Calculated properties

With r2SCAN, we obtain for rhombohedral Al1 Cu3 O6 (R3) (remark: the magnetic order is undecided) a largest atomic magnetic moment of 0.98 Bohr magnetons, a μ0M of 0.25 T and an energetic preference for ferromagnetism over the lowest-lying alternative ordering of -61 meV per magnetic atom.

With r2SCAN, we obtain for tetragonal Mn3 Si1 (I4/mmm) an absorption cross section per particle volume (C_abs/V) for a small sphere immersed in water, 400 to 700 nm of 11 μm²/μm³ and an absorption cross section per particle volume (C_abs/V) for a small sphere immersed in water, 700 to 1350 nm of 4.2 μm²/μm³.